Computed values

Formula & Symmetry & Method & Result \\
\hline
Pd2Ag5Au4 & P2/m & r2SCAN meta-GGA & mean Bader charge on palladium atoms -0.02 e; mean Bader charge on silver atoms 0.18 e; mean Bader charge on gold atoms -0.22 e \\
rhombohedral Lu$_{4}$AuCu$_{2}$Ga & No. 166 & r2SCAN meta-GGA & density ρ 11.22 g/cm^3; avg. NN distance r$_{NN}$ 2.938 Å; lattice constant a 4.849 Å; c-axis lattice parameter 23.85 Å; Lu-site bond distance averaged over the first neighbor shell 3.098 Å \\